When O on As's site next to Se on As's site in zinc-blende GaAs (space group F-43m) is calculated with HSE06 (remark: the host may rearrange around O_As–Se_As(0); shallow levels aren't counted), the minimum stable charge is 0 e. When Sc$_3$FeAl$_3$Sn$_2$ (space group P-62m) is calculated with r²SCAN with spin–orbit coupling, the magnetic anisotropy energy density is 0.043 MJ/m³ and the magnetocrystalline energy is 0.046 meV per magnetic atom. When C$_{26}$H$_{22}$N$_2$O$_{10}$S$_2$ (space group P-1) is calculated with r²SCAN+rVV10, the valence-band hole effective mass at an angle of 10° to a is 4.1 m_0 and the hole mass 17° off the ab-plane normal is 5.9 m_0. We ran r²SCAN+rVV10 with HSE06 band edges on tetragonal HfO$_2$ (100)/InP (110) and found that its valence band lineup (HfO$_2$ measured from InP) is -2.95 eV and its conduction band lineup (HfO$_2$ measured from InP) is 1.97 eV. When SrAg$_2$InGe (space group Imm2) is calculated with r2SCAN, the wavelength of the dip in R(λ) is 720 nm and the minimum reflectance of the dip is 45 %. We ran r2SCAN on La$_2$Ru$_3$Ge (space group R-3m) and found that its electric field gradient (EFG) V$_{zz}$ at lanthanum nuclei is 8.19 ×10²¹ V/m², its EFG asymmetry parameter η at the La site is 0.00, its absolute value of the nuclear quadrupole coupling constant of lanthanum is 40.8 MHz, its highest pure quadrupole resonance frequency of lanthanum is 8.74 MHz, its electric field gradient (EFG) V$_{zz}$ at ruthenium nuclei is -8.13 ×10²¹ V/m² and its EFG asymmetry parameter η at the Ru site is 0.76. We ran r2SCAN on ZnWO$_4$ (space group P2$_1$/c) and found that its energy above the convex hull is 105 meV per atom, its cohesive energy is 5.50 eV atom⁻¹, its density ρ is 7.80 g/cm³ and its DFT+SOC formation energy is -2.027 eV atom⁻¹. In experiments on ZnWO4 (P2/c), the density is 7.87 g/cm³. In experiments on ZnWO4 (monoclinic, P2/c), the formation enthalpy is -1273.8 kJ/mol (298 K). When BaAuAs (space group P-6m2) is calculated with HSE06, the heat of formation is -1.03 eV atom⁻¹. When Hf$_2$InN (space group P6$_3$/mmc) is calculated with optB88-vdW, the V/N is 16.9 Å³ per atom. When ZnW$_2$O$_5$ (space group Cmmm) is calculated with r2SCAN, the heat of formation is -1.63 eV atom⁻¹. We ran r2SCAN on TlAg(SO$_4$)$_2$ (space group C2/m) and found that its energy separation between the two highest valence bands is 0.07 eV. When Ga$_2$AlSn (space group R-3m) is calculated with r2SCAN, the shear modulus is 23.5 GPa, the E is 62.1 GPa, the Poisson's ratio σ is 0.32, the density ρ is 5.89 g/cm³, the inverse volume compressibility is 56.7 GPa and the universal elastic anisotropy (A$_U$) is 0.86. When Fe(SO$_4$)$_2$ (space group P1) is calculated with r²SCAN+U, the saturation magnetisation μ_0M_s is 0.053 T. We ran r²SCAN with HSE06 band edges on Li$_{Mg}$ in BaMgO$_2$ (space group P4/nmm) (optimal growth conditions for forming the defect) (remark: further charges may be stable) and found that its formation energy at the VBM for charge state 0 is 0.74 eV and its formation energy at the VBM for charge state -1 is 1.95 eV. We ran revTPSS on InAl2NAsP (space group Pm) (1 + 1 superlattice) and found that its V/N is 19.5 Å³ per atom. We ran r²SCAN with spin–orbit coupling on Ni4FeS4 (space group I-42m) and found that its magnetocrystalline energy is -0.059 meV per magnetic atom. When K$_2$LiInBi$_2$ (space group Ibam) is calculated with r²SCAN+rVV10, the rms vibrational amplitude of potassium along a single axis at T = 0 K is 0.068 Å, the rms vibrational amplitude of lithium along a single axis at T = 0 K is 0.101 Å, the rms vibrational amplitude of indium along a single axis at T = 0 K is 0.043 Å and the rms vibrational amplitude of bismuth along a single axis at T = 0 K is 0.039 Å. When Rb$_2$HfBr$_6$ (space group I4/m) is calculated with r2SCAN (remark: doubtful), the electron band mass is 1.59 m_0. We ran r2SCAN on LaAg$_2$Al$_2$ (space group I4/mmm) and found that its a-axis lattice constant is 4.536 Å and its cell parameter along the c axis is 10.46 Å. When v$_{Ti}^{0}$ in Ti$_8$CN$_2$ (space group C2/m) (Ti-rich growth conditions) is calculated with r2SCAN, the E$_{form}$ is 3.52 eV. When N$_{O}$ in Ruddlesden–Popper Ba$_3$Sn$_2$O$_7$ (8g site at (0, 0.5, 0.1)) is calculated with r²SCAN with HSE06 band edges, the number of unpaired electrons (q = +1) is 2, the number of unpaired electrons (q = 0) is 1 and the number of unpaired electrons (q = -1) is 0.00. When VCu$_2$Ge (space group I4/mmm) is calculated with r2SCAN, the mean density of states in a window of roughly ±0.2 eV centred on E$_F$ is 0.820 states/eV per atom and the average electron speed at the Fermi level is 3.518 10⁵ m/s. When YbOsB$_2$ (space group Pnma) is calculated with r2SCAN, the shear modulus is 140 GPa, the E is 345 GPa, the Poisson's ratio σ is 0.23, the density ρ is 13.3 g/cm³, the inverse volume compressibility is 212 GPa and the universal elastic anisotropy (A$_U$) is 0.14. When rhombohedral RbK₄AuSb₂ (space group R3̄m) is calculated with PBEsol, the heat of formation is -0.45 eV atom⁻¹. We ran HSE06 on IrBrCl$_6$ (space group C2/c) and found that its computed VBM–CBM gap is 0.88 eV. We ran r2SCAN on orthorhombic Sr₂ScAlS₅ (space group Cmc2₁) and found that its compression modulus is 52 GPa. We ran r²SCAN+rVV10 on C$_{20}$H$_{13}$ClO$_2$S (space group P-1) and found that its energy above the convex hull is 246 meV per atom, its cohesive energy is 5.30 eV atom⁻¹ and its density ρ is 1.55 g/cm³. We ran r²SCAN with spin–orbit coupling on negative charge carriers (e⁻) in Al$_3$O$_3$N (space group Pnma) and found that its thermoelectric power (TEP) at 900 K with doping of 1e+18 per cubic centimetre is -512 μV K⁻¹, its thermoelectric power (TEP) at 900 K with doping of 1e+19 per cubic centimetre is -316 μV K⁻¹ and its thermoelectric power (TEP) at 900 K with doping of 1e+20 per cubic centimetre is -139 μV K⁻¹. When O$_{i}$ in Na$_3$AgO$_2$ (space group Ibam) (optimal growth conditions for forming the defect) is calculated with r²SCAN with HSE06 band edges (remark: further charges may be stable), the E$_{form}$ (E$_F$ at midgap) is 1.49 eV. We ran r2SCAN on BaCa$_2$Rh (space group Cmcm) and found that its ħω_p is 2.76 eV, its v$_F$,rms is 4.17 ×10⁵ m/s, its figure of merit ρ$_{0λ}$ is 27.8 ×10⁻¹⁶ Ω m², its minimum plasma frequency is 2.58 eV, its maximum Drude plasma frequency is 2.86 eV and its ρλ along the most favorable axis is 26.0 ×10⁻¹⁶ Ω m². When Cu$_2$MnSiSe$_2$Te$_2$ (space group Fmm2) is calculated with PBEsol, the V/N is 23.5 Å³ per atom. When Cs$_2$(UO$_2$)$_2$(SeO$_4$)$_3$ (space group P-42$_1$m) is calculated with r2SCAN, the 4p orbital population per Se atom (occupied states) is 1.4, the occupied Se 4p band centre relative to the VBM is -5.24 eV, the 2p orbital population per O atom (occupied states) is 4.7 and the occupied O 2p band centre relative to the VBM is -2.08 eV.